- CoV<sub>3</sub>O<sub>8</sub> (P1): r2SCAN+U (remark: without LO-TO splitting) highest optical phonon frequency at Γ 988 cm⁻¹
- HgTlAs3O6 (R3): PBEsol (remark: without LO-TO splitting) highest optical phonon frequency at Γ 785 cm⁻¹
- Rb<sub>2</sub>Li<sub>2</sub>SnO<sub>4</sub> (C2/m): MACE-MPA-0 (machine-learned potential) (remark: without LO-TO splitting) highest optical phonon frequency at Γ 597 cm⁻¹
- GaAl<sub>2</sub>PAs<sub>2</sub> (P3m1): PET-OMAD-S (machine-learned potential) (remark: without LO-TO splitting) highest optical phonon frequency at Γ 417 cm⁻¹
- Ir2Cd3 (P-3m1), on the lattice of Ir2In3: BEEF-vdW (remark: without LO-TO splitting) highest optical phonon frequency at Γ 205 cm⁻¹
- ordered Sn<sub>0.2</sub>Si<sub>0.8</sub> (Imm2): r2SCAN (remark: without LO-TO splitting) highest optical phonon frequency at Γ 494 cm⁻¹
- Cs<sub>2</sub>TcF<sub>6</sub> (P-3m1): r2SCAN (remark: without LO-TO splitting) highest optical phonon frequency at Γ 588 cm⁻¹
- Ta<sub>5</sub>Rh (P4/mmm), +2% (001) biaxial strain: PBEsol (remark: without LO-TO splitting) highest optical phonon frequency at Γ 185 cm⁻¹
- alpha-lead(II) oxide, +0.8% strain applied along the [100] axis: LDA (remark: without LO-TO splitting) highest optical phonon frequency at Γ 444 cm⁻¹
- K<sub>3</sub>MgZnBiO<sub>6</sub> (C2): PET-OMat-S (machine-learned potential) (remark: without LO-TO splitting) highest optical phonon frequency at Γ 518 cm⁻¹
- Pt<sub>2</sub>AgCu<sub>5</sub> (I4/mmm): PET-OMAD-S (machine-learned potential) (remark: without LO-TO splitting) highest optical phonon frequency at Γ 254 cm⁻¹
- Mg4P6N12Se (I-43m): r2SCAN (remark: without LO-TO splitting) highest optical phonon frequency at Γ 1170 cm⁻¹